Crystal	Symmetry	System	Method	Result
Os2O2Br5	Cmmm	-	r2SCAN+rVV10	net magnetic moment μ 0.00 μ_B/atom
MgAl2SiN4	I-42m	C atom occupying a N lattice site (C_N)	DD-RSH-CAM	charge-state transition level (3+/2+) referenced to the VBM 0.19 eV; charge-state transition level (3+/2+) under the CBM 5.31 eV; charge-state transition level (2+/+) referenced to the VBM 1.01 eV; charge-state transition level (2+/+) under the CBM 4.49 eV; charge-state transition level (+/0) referenced to the VBM 1.43 eV; charge-state transition level (+/0) under the CBM 4.07 eV
Ba2Ag8Se7	Pmn2_1	-	DFT (r2SCAN)	electron band mass 0.33 m₀
C10H17NO3	P21	-	r2SCAN+rVV10	C–H nearest-neighbor distance 1.09 Å; C–O nearest-neighbor distance 1.23 Å; C–N nearest-neighbor distance 1.35 Å